Calculated properties

## MgAgCu2 (I-4m2)
r2SCAN meta-GGA results
unit cell volume (8 atoms): 115.7 Å³